{"formula": "CaCu2SiO4", "sg": "I-42m, tetragonal", "xc": "HSE", "remark": "doubtful: it relaxed to a cell whose proportions differ from the given one's by over 8%", "lowest Γ-point phonon frequency excluding acoustic modes (imaginary reported as negative) [cm-1]": 66.28}
{"formula": "ordered SnSe0.75Te0.25", "sg": "R-3m, rhombohedral", "case": "ε_biax = +1.5% in the (0001) plane", "xc": "optB88-vdW", "lowest Γ-point phonon frequency excluding acoustic modes (imaginary reported as negative) [cm-1]": -65.34}